Calculated properties

Formula  Symmetry  Functional  Remark  Result
Ca2ZnSb2  Cmc21  r2SCAN and r2SCAN+rVV10  signs depend on the cell's orientation  Pockels tensor component r33 (electronic part) 4.18 pm/V; Pockels tensor component r13 (electronic part) 1.07 pm/V; Pockels tensor component r51 (electronic part) 1.12 pm/V; Pockels tensor component r23 (electronic part) 0.11 pm/V; Pockels tensor component r42 (electronic part) 0.12 pm/V
BiCu2GaSe4  I-42m  r2SCAN and r2SCAN+rVV10  signs depend on the cell's orientation  Pockels tensor component r41 (electronic part) 1.65 pm/V; Pockels tensor component r63 (electronic part) 1.45 pm/V
CaAg2SnS4  I-42m  r2SCAN and r2SCAN+rVV10  signs depend on the cell's orientation  Pockels tensor component r41 (electronic part) 1.85 pm/V; Pockels tensor component r63 (electronic part) 1.86 pm/V
beta-NaAlO2  -  r2SCAN  signs depend on the cell's orientation  Pockels tensor component r33 (electronic part) 0.35 pm/V; Pockels tensor component r23 (electronic part) -0.11 pm/V; Pockels tensor component r51 (electronic part) -0.14 pm/V; Pockels tensor component r42 (electronic part) -0.11 pm/V; Pockels tensor component r13 (electronic part) -0.14 pm/V
BaZnGeSe4  Ama2  r2SCAN and r2SCAN+rVV10  signs depend on the cell's orientation  Pockels tensor component r42 (electronic part) 3.23 pm/V; Pockels tensor component r51 (electronic part) -3.13 pm/V; Pockels tensor component r23 (electronic part) 3.99 pm/V; Pockels tensor component r13 (electronic part) -3.86 pm/V; Pockels tensor component r33 (electronic part) 0.07 pm/V
Ga3VO7  R3m  r2SCAN  signs depend on the cell's orientation  Pockels tensor component r33 (electronic part) -2.58 pm/V; Pockels tensor component r22 (electronic part) 0.60 pm/V; Pockels tensor component r51 (electronic part) 0.26 pm/V; Pockels tensor component r13 (electronic part) 0.26 pm/V
BaZn2(BO3)2  P212121  r2SCAN  signs depend on the cell's orientation  Pockels tensor component r41 (electronic part) -0.13 pm/V; Pockels tensor component r63 (electronic part) -0.13 pm/V; Pockels tensor component r52 (electronic part) -0.12 pm/V
CdZnS2  P-4m2  r2SCAN  signs depend on the cell's orientation  Pockels tensor component r51 (electronic part) 1.67 pm/V; Pockels tensor component r13 (electronic part) 1.70 pm/V
RbB5O6(OH)4·2H2O  Aea2  r2SCAN and r2SCAN+rVV10  signs depend on the cell's orientation  Pockels tensor component r42 (electronic part) 0.00 pm/V; Pockels tensor component r23 (electronic part) 0.00 pm/V; Pockels tensor component r33 (electronic part) 0.11 pm/V; Pockels tensor component r51 (electronic part) -0.02 pm/V; Pockels tensor component r13 (electronic part) -0.02 pm/V
BaB4S7  Pmn21  r2SCAN  signs depend on the cell's orientation  Pockels tensor component r33 (electronic part) 1.93 pm/V; Pockels tensor component r51 (electronic part) -0.92 pm/V; Pockels tensor component r13 (electronic part) -0.94 pm/V; Pockels tensor component r23 (electronic part) -0.56 pm/V; Pockels tensor component r42 (electronic part) -0.54 pm/V
Y3Bi5O12  I-43m  r2SCAN  signs depend on the cell's orientation  Pockels tensor component r41 (electronic part) -0.65 pm/V
MgZnSnSe4  I-4  r2SCAN and r2SCAN+rVV10  signs depend on the cell's orientation  Pockels tensor component r41 (electronic part) -3.97 pm/V; Pockels tensor component r63 (electronic part) -4.28 pm/V; Pockels tensor component r51 (electronic part) 0.70 pm/V; Pockels tensor component r13 (electronic part) 0.76 pm/V
BeCdSi2P4  I-4  r2SCAN  signs depend on the cell's orientation  Pockels tensor component r63 (electronic part) 2.34 pm/V; Pockels tensor component r41 (electronic part) 2.29 pm/V; Pockels tensor component r51 (electronic part) 0.14 pm/V; Pockels tensor component r13 (electronic part) 0.14 pm/V
Ga3O3(AsO4)  R3m  r2SCAN  signs depend on the cell's orientation  Pockels tensor component r22 (electronic part) 0.06 pm/V; Pockels tensor component r13 (electronic part) 0.13 pm/V; Pockels tensor component r51 (electronic part) 0.14 pm/V; Pockels tensor component r33 (electronic part) -0.23 pm/V